{"formula": "LuRh2Ni", "sg": "P4/mmm", "xc": "PBEsol", "volume [Å³ per atom]": 14.8}
{"formula": "Mn2PtS6", "sg": "C2/m", "xc": "r2SCAN+rVV10", "net magnetic moment [μB per atom]": 0.00}
{"formula": "Er2FeSi2", "sg": "C2/m", "xc": "r2SCAN", "elastic constant (C11) [GPa]": 178, "elastic constant (C12) [GPa]": 61.9, "elastic constant (C13) [GPa]": 42.7, "elastic constant (C22) [GPa]": 198, "elastic constant (C23) [GPa]": 56.1, "elastic constant (C33) [GPa]": 203}
{"formula": "Y4Zr2Sn3N3", "sg": "C2/c", "xc": "r2SCAN", "electrons per atom (filled shells, Y 4d)": 1.9, "band centre from the Fermi level (filled shells, Y 4d) [eV]": -2.74, "electrons per atom (filled shells, Zr 4d)": 2.7, "band centre from the Fermi level (filled shells, Zr 4d) [eV]": -2.71, "electrons per atom (filled shells, Sn 5s)": 1.4, "band centre from the Fermi level (filled shells, Sn 5s) [eV]": -7.58}
{"formula": "Tl3Ce2CrSe6", "sg": "C2/m", "xc": "r2SCAN+rVV10", "mean Bader charge (Tl) [e]": 0.54, "mean Bader charge (Ce) [e]": 1.79, "mean Bader charge (Cr) [e]": 1.28, "mean Bader charge (Se) [e]": -1.08}
{"formula": "ZnGaAlF6", "sg": "P312", "xc": "r2SCAN", "shear modulus [GPa]": 14.5, "Young's modulus [GPa]": 39.4, "Poisson ratio": 0.35, "density [g/cm³]": 3.56, "hydrostatic bulk modulus [GPa]": 39.1, "universal anisotropy index": 1.4}
{"formula": "RhGeSe4", "sg": "C2/m", "xc": "r2SCAN+rVV10", "mean Bader charge (Rh) [e]": 0.33, "mean Bader charge (Ge) [e]": 0.94, "mean Bader charge (Se) [e]": -0.32}
{"formula": "Mg4ScS5", "sg": "I4/mmm", "xc": "r2SCAN", "nearest neighbours (Mg–S) [Å]": 2.59, "nearest neighbours (Sc–S) [Å]": 2.59}